Calculated properties

Compound & Symmetry & Method & Result \\
\hline
tetragonal Sr-122 & I4/mmm & AM05 & volume of the conventional unit cell 173.5 Å³; number of formula units Z 2 \\
orthorhombic CsK$_{2}$Lu$_{3}$O$_{6}$ & Cmcm & HSE06 & unit cell volume (Z = 8) 1554 Å³ \\
rhombohedral Pd$_{3}$Pt$_{5}$ & R$\bar{3}$m & r2SCAN & unit cell volume (hexagonal axes, 24 atoms) 362.6 Å³; volume per atom 15.11 Å³ \\
monoclinic Ca$_{5}$P$_{8}$ & C2/m & r2SCAN & unit cell volume (Z = 2) 585.0 Å³ \\
triclinic MoBrCl$_{3}$ & P$\bar{1}$ & r²SCAN+U+rVV10 & cell volume 258.1 Å³; number of atoms in the cell 10 \\
Al2Te3 & Cc & r²SCAN+rVV10 & conventional cell volume (20 atoms) 637.2 Å³; volume per atom 31.86 Å³ \\
B1 magnesia & - & PBEsol & unit cell volume (Z = 4) 75.04 Å³ \\
pyrophanite (manganese(II) titanate) & - & r2SCAN & unit cell volume (hexagonal axes, Z = 6) 322.3 Å³ \\
tetragonal Na$_{3}$Ga & P4/mmm & HSE06 & conventional cell volume (Z = 1) 118.3 Å³ \\
orthorhombic WFe$_{4}$Ge & Imma & r2SCAN & volume of the unit cell (24 atoms) 304.3 Å³ \\
monoclinic Na$_{2}$ZnGe$_{3}$ & Cm & r2SCAN & unit cell volume 240.2 Å³; number of atoms in the cell 12 \\
In3Ga2Sb4As & I-4m2 & PET-OMat-S (machine-learned potential) & volume of the conventional unit cell (20 atoms) 649.7 Å³ \\
ordered chalcopyrite zinc tin phosphide & - & PBEsol & volume of the conventional unit cell 356.8 Å³; number of atoms in the cell 16; volume per atom 22.30 Å³ \\
orthorhombic rubidium magnesium iodide & Pnma & r²SCAN+rVV10 & unit cell volume (Z = 4) 740.4 Å³ \\
hexagonal Ti$_{2}$ZrRuN$_{4}$ & P$\bar{6}$m2 & HSE03 & unit cell volume 82.72 Å³; number of formula units Z 1; volume per atom 10.34 Å³ \\
rhombohedral Ga$_{4}$Al$_{2}$N$_{3}$AsP$_{2}$ & R3 & PBEsol & cell volume (hexagonal axes, 36 atoms) 559.7 Å³ \\